Computed values

With DFT (r2SCAN), we obtain for tetragonal Er₂MgGe₂ (No. 127) a Tc (μ* = 0.10, no 4f moments) of 0.00 K and a Tc (μ* = 0.16, no 4f moments) of 0.00 K.